Simulation summary

monoclinic ordered Sc0.75In0.25N (space group C2/m)
functional: r2SCAN
lowest q = 0 optical phonon frequency ν_opt (minus sign if imaginary): 137.8 cm^-1
average lattice thermal conductivity at room temperature: 13.80 W/m-K
average lattice thermal conductivity of the isotopically pure crystal at room temperature: 13.81 W/m-K

cubic mercury cobalt fluoride HgCoF6 (space group Fm-3m)
functional: HSE06
computed E_g (direct): 2.13 eV
density ρ: 4.44 g/cm^3
signed distance to the hull of all other phases (positive above): 55 meV atom⁻¹

CuSc4N3 (space group P63/mmc)
functional: r2SCAN
elastic modulus c11: 311 GPa
elastic modulus c12: 88.7 GPa
elastic modulus c13: 70.9 GPa
elastic modulus c33: 256 GPa
elastic modulus c44: 70.3 GPa

Ti-umbite (K2TiSi3O9·H2O)
functional: r2SCAN
E_above_hull: 0.0 meV atom⁻¹
E_coh: 5.63 eV per atom
density ρ: 2.70 g/cm^3
experiment: density 2.701 g/cm³ (powder, calculated from X-ray cell, X-ray diffraction)

Fe4Ir (space group I4/m), (110) surface, 13.7 Å film
functional: HSE06
density of states within about 0.2 eV of the Fermi energy: 0.299 states/eV per atom
spin polarization near the Fermi level: -28.50 %
largest local magnetic moment (spin contribution): 3.375 Bohr magnetons

trigonal BaMn(SO4)2 (space group P321)
functional: r2SCAN+U
enthalpy of formation: -2.18 eV per atom

monoclinic Pb2Pd(SeO3)2Cl2 (space group P21/c)
functional: r2SCAN
highest polar LO phonon frequency: 802 cm^-1

monoclinic Cu3AgZn2Si2Te8 (space group C2), +1% biaxial strain parallel to (010), zero out-of-plane strain
functional: PBEsol
onset of the high-absorption region (α ≥ 10/μm): 1.158 eV
reflectance at 589 nm: 32.80 %
refractive index n (λ = 589 nm): 3.475
imaginary part of the refractive index at 589 nm: 0.811
refractive index n (λ = 193 nm): 1.408
imaginary part of the refractive index at 193 nm: 2.213

monoclinic strontium cobalt ruthenium oxide Sr3Co2RuO9 (space group C2)
functional: r2SCAN+U
density ρ: 5.80 g/cm^3
signed distance to the hull of all other phases (positive above): 25 meV atom⁻¹
DOS at the Fermi level: 0.39 per eV per atom

TaNb2W2Mo (space group Amm2), neutral Nb vacancy (14-fold site), 24-atom cell
functional: r2SCAN+SOC
density of states within about 0.4 eV of the Fermi energy: 0.746 states/eV per atom

rhombohedral NH4Be2(BO3)F2 (space group R3)
functional: r2SCAN+rVV10
N–H nearest-neighbor distance: 1.01 Å
B–O nearest-neighbor distance: 1.37 Å
Be–F nearest-neighbor distance: 1.50 Å

Ta2O5 (space group Cmcm)
functional: HSE06
ε_inf: 3.84
n: 1.96
optical anisotropy Δn: 0.034
optical reflectivity at photon energies below E_g: 0.105
electronic polarizability: 11.4 Å³ per formula unit
experiment: Ta2O5 (phase not stated): electronic permittivity 4.84 (refractive index squared), refractive index 2.28 (at 400 nm)

tetragonal Hf2Zr3C2N3 (space group I4/mmm), (001) slab, 11.4-Å-thick slab
functional: HSEsol
E_vac − E_F: 1.94 eV

amorphous Al2O3–SiO2–B2O3 (39.7 mol% Al2O3, 47.3 mol% SiO2, 13 mol% B2O3)
functional: r2SCAN+rVV10
remark: a learned potential made the glass
density ρ: 2.629 g/cm^3
E: 96.066 GPa
avg. CN of cations: 4.079
average bond length d_avg: 1.696 Å
per-atom formation energy: -2.987 eV per atom

tetragonal Nb-Ni-Zn compound NbNiZn2 (space group P4/mmm)
functional: r2SCAN
interband contribution to ε_2 at 0.5 eV: 55
interband contribution to ε_2 at 0.75 eV: 48
interband contribution to ε_2 at 1 eV: 33
interband contribution to ε_2 at 1.25 eV: 18
interband contribution to ε_2 at 1.5 eV: 13
interband contribution to ε_2 at 2 eV: 12

triclinic Cu2PO4 (space group P-1), evaluated at temperature T = 300 K
functional: r2SCAN
wavenumber below which vibrational modes carry 90% of the heat current: 242 cm^-1

epsilon1-Cu3Ge, dilute limit of Si doping
functional: r2SCAN
remark: it replaces Ge; with a chemical potential of 0.0 eV for the replaced atom
enthalpy of solution from the pure element: -0.28 eV

NaLaNiCuAs2 (space group P3m1), 1 + 1 superlattice
functional: SevenNet-l3i5 (machine-learned potential)
Voigt–Reuss–Hill shear modulus: 23.95 GPa
Hill-averaged Young's modulus: 60.78 GPa
Γ-point frequency of the computational cell's topmost phonon branch: 204.0 cm^-1
Poisson's ratio ν_H in the Hill approximation: 0.269
v_L (polycrystal): 3.572 km/s
S-wave velocity of the polycrystalline material: 2.007 km/s

tetragonal Ca5As3F (space group I4/mcm), mobile electrons
functional: r2SCAN with spin–orbit coupling
maximum power factor divided by relaxation time at room temperature: 11 ×10¹⁰ W/(m K² s)
maximum power factor divided by relaxation time at 600 K: 29 ×10¹⁰ W/(m K² s)
maximum power factor divided by relaxation time at 900 K: 42 ×10¹⁰ W/(m K² s)

rhombohedral ZnHf(SO4)3 (space group R3c)
functional: r2SCAN shifted to the HSE06 gap
long-wavelength limit of the optical refractive index n_∞: 1.60
ε_inf: 2.55
refractive index n (λ = 589 nm): 1.61
double refraction at long wavelengths: 0.004
birefringence (λ = 589 nm): 0.004
Abbe no.: 60

monoclinic vanadium oxide V2O5 (space group C2/m), substitutional Ti on the vanadium site (Ti_{V}), equilibrated with the crystal's decomposition phases
functional: r2SCAN+rVV10 with HSE06 band edges
defect formation enthalpy with the Fermi energy at midgap: 1.75 eV

monoclinic MoO2 (space group P21/c)
functional: PET-OMATPES (a learned potential that was trained on r2SCAN), at its own relaxed structure and not DFT's
remark: in space group P4_2/mnm
enthalpy of formation: -2.00 eV per atom
experiment: formation enthalpy -589 kJ/mol, or -2.03 eV/atom (monoclinic)

AuTeSe (space group P3m1)
functional: r2SCAN+rVV10
bare intraband plasma frequency ħω_p: 7.41 eV
minimum unscreened plasma energy over polarizations: 7.16 eV
lowest bulk plasmon energy: 16.95 eV
localized surface plasmon resonance quality factor −ε_1/ε_2 at 633 nm: 2.4
solar absorptance of an opaque sample: 16 %
daylight transmission at 10 nm thickness: 28 %

Li3GaF6 (space group Pna21)
functional: r2SCAN
b-axis hole effective mass: 5.8 m_e
effective hole mass parallel to a: 20 m_e
effective hole mass along the crystallographic c axis: 21 m_e

InTaF8 (space group P-3c1)
functional: r2SCAN+rVV10
density ρ: 5.62 g/cm^3
signed distance to the hull of all other phases (positive above): 2 meV atom⁻¹
E_coh: 5.03 eV per atom

orthorhombic MoF6, -0.75% strain applied along the [001] axis
functional: rev-vdW-DF2
E(ε) − E(0): 0.112 meV atom⁻¹
uniaxial stress (tension positive): -0.150 GPa

monoclinic Ba-Pd-In compound Ba6PdIn (space group C2/m)
functional: r2SCAN+rVV10
⟨q_Bader⟩(Ba): 0.63 e
⟨q_Bader⟩(Pd): -1.77 e
⟨q_Bader⟩(In): -2.04 e

tetragonal strontium magnesium manganese oxide SrMg30MnO32 (space group P4/mmm)
functional: r2SCAN+U
Mn 3d electron count per atom (filled states): 5.2
DOS-weighted average of E − E_VBM over occupied Mn 3d states: -2.56 eV
O 2p electron count per atom (filled states): 5.5
DOS-weighted average of E − E_VBM over occupied O 2p states: -3.72 eV

Ga2O3(01-12) [R-3c]/AlP(110) [F-43m] heterostructure
functional: r2SCAN+rVV10 with HSE06 band edges
valence band offset E_v(Ga2O3) − E_v(AlP): -2.88 eV
conduction band offset E_c(Ga2O3) − E_c(AlP): -0.509 eV

triclinic C7H6ClNO4S (space group P-1)
functional: r2SCAN+rVV10
E_above_hull: 441 meV atom⁻¹
E_coh: 4.67 eV per atom
density ρ: 1.84 g/cm^3

hexagonal Fe-Ni-Sn compound FeNi6Sn (space group P-6m2)
functional: r2SCAN
computed bandgap energy: 0.00 eV

Ga3AlP4 (space group I-42m)
functional: r2SCAN
ε_inf: 8.82
ionic dielectric constant ε_ion: 2.08
n: 2.97
optical anisotropy Δn: 0.000
optical reflectivity at photon energies below E_g: 0.246
electronic polarizability: 28.1 Å³ per formula unit